[rev-vdW-DF2] Zr3S3Se2Te in P3m1: enthalpy of formation = -1.29 eV per atom
[r2SCAN meta-GGA] Ag4GaAl in P-1: enthalpy of formation = 0.00 eV per atom
[r2SCAN meta-GGA] Zr2Rh6B in Fm-3m: enthalpy of formation = -0.88 eV per atom
[r2SCAN meta-GGA] Mg2Ga6Al in Amm2: enthalpy of formation = 0.04 eV per atom
[HSE06 hybrid DFT] Rb(H2SeO3)(HSeO3) in P212121: enthalpy of formation = -1.05 eV per atom
[r2SCAN meta-GGA] TiPt6Zn5 in C2/m: enthalpy of formation = -0.72 eV per atom
[r2SCAN meta-GGA] Sc10Ge4N3 in I4/mmm: enthalpy of formation = -1.26 eV per atom
[r2SCAN meta-GGA] Zr2Ni2In in P4/mbm: enthalpy of formation = -0.55 eV per atom
[BEEF-vdW, with its ensemble's spread] α-VIr in Cmmm: enthalpy of formation = -0.52 eV per atom
[r2SCAN+U] Ca3CeMn4O12 in Pm: enthalpy of formation = -2.70 eV per atom
[HSE06 hybrid DFT] AlSb: enthalpy of formation = -0.29 eV per atom; vs measured: formation enthalpy -12.44 kcal/mol (sphalerite, 298 K, extrapolated from 800 K with constant ΔCp, solid-electrolyte emf)
[r2SCAN+D3] inverse Heusler Fe2CoSi in F-43m: enthalpy of formation = -0.35 eV per atom
[r2SCAN-L] BaRh3Cd2 in P6/mmm (remark: doubtful: it includes the strain energy of another functional's geometry): enthalpy of formation = -0.15 eV per atom
[HSE06 hybrid DFT] K2AlHF4 in P4/mmm: enthalpy of formation = -2.75 eV per atom
[r2SCAN meta-GGA] CaP in Fm-3m: enthalpy of formation = -0.82 eV per atom
[r2SCAN+U] T′-Pr2CuO4: enthalpy of formation = -2.85 eV per atom
[r2SCAN meta-GGA] In in Fm-3m: enthalpy of formation = 0.00 eV per atom
[vdW-DF3-opt2] H3PO4 in P21/c: enthalpy of formation = -1.58 eV per atom; vs measured: formation enthalpy -1281 kJ/mol (298 K)
[r2SCAN meta-GGA] TiNb2B4 in Immm: enthalpy of formation = -0.95 eV per atom
[HSE06 hybrid DFT] Y2AgTe in Cmcm: enthalpy of formation = -0.91 eV per atom
[r2SCAN meta-GGA] BaIr4In12 in Im-3m: enthalpy of formation = -0.26 eV per atom
[PET-MAD-S 1.6 (machine-learned potential)] SiSbTe3 in R-3, 2D sheet, 1 layer (remark: doubtful: it includes the strain energy of another functional's geometry): enthalpy of formation = -0.15 eV per atom
[r2SCAN meta-GGA] Ca6Pd3Pt in P21/m: enthalpy of formation = -0.62 eV per atom
[r2SCAN-L] YCoAl5 in P4/mmm: enthalpy of formation = -0.48 eV per atom
[r2SCAN meta-GGA] AlBN2 in Pna21: enthalpy of formation = -1.27 eV per atom
[r2SCAN+rVV10] Mn2TeS6 in C2/m: enthalpy of formation = -0.47 eV per atom
[r2SCAN meta-GGA] Ta2Ge in P-62m: enthalpy of formation = -0.26 eV per atom
[r2SCAN meta-GGA] Sr2Cu6As3 in P-62m: enthalpy of formation = -0.46 eV per atom
[DFT (PBEsol)] Au3Ge in I4/mmm: enthalpy of formation = 0.04 eV per atom
[MACE-MPA-0 (machine-learned potential)] La2NiCuGe2 in P-6m2: enthalpy of formation = -0.70 eV per atom
[DFT (PBEsol)] LiHg2TlSe4 in I-42m: enthalpy of formation = -0.40 eV per atom
[r2SCAN+rVV10] C15H13ClN4O2 in P-1: enthalpy of formation = -0.14 eV per atom